Computed values

We ran N12-SX on Cs₂K₂AuCl₃ (P4/mmm, #123) and found that its cell volume is 319.3 Å³ and its number of atoms in the cell is 8. When SrSnS₂ (Pmc2₁, #26) is calculated with r²SCAN+rVV10, the unit cell volume is 200.9 Å³ and the number of formula units Z is 2. We ran DFT-r2SCAN on Cs2PdTeO6 (P-3m1) and found that its cell volume (Z = 1) is 192.2 Å³. We ran DFT-r2SCAN on Ta₂WNb₃C₃N₃ (P31m, #157) and found that its unit cell volume is 129.0 Å³ and its number of formula units Z is 1. When Tl2InI3 (Cmmm) is calculated with DFT-PBEsol, the cell volume V is 421.1 Å³, the number of atoms in the cell is 12 and the volume per atom is 35.10 Å³. When TaNiCu (P-6m2) is calculated with EAM (force field), the unit-cell volume (3 atoms) is 40.01 Å³ and the volume per atom is 13.34 Å³. We ran SCAN on TaNbGe (P3m1, #156) and found that its cell volume is 53.54 Å³ and its number of atoms in the cell is 3. We ran PET-OMAD-S (machine-learned potential) on GaB₅P₆ (Cm, #8) and found that its cell volume is 306.1 Å³ and its number of formula units Z is 2. When Zn₂Cd₂S₂SeTe (Ama2, #40) is calculated with GAM, the unit cell volume is 876.9 Å³ and the number of atoms in the cell is 32. We ran optB88-vdW on face-centered cubic rhodium metal and found that its unit cell volume (4 atoms) is 56.40 Å³. We ran HSE06+D3(BJ) on InGaBi₂S₂ (Cm, #8) and found that its conventional cell volume is 317.1 Å³, its number of formula units Z is 2 and its volume per atom is 26.43 Å³. We ran DFT-r2SCAN on wurtzite magnesia and found that its cell volume V (Z = 2) is 46.91 Å³ and its volume per atom is 11.73 Å³.